DFT results

1. RbPN2 [I4/mcm]: HSE (remark: doubtful: it includes the strain energy of another functional's geometry) RbN3–RbP3 mixing energy (I4/mcm endmembers as reference) 205.4 meV/atom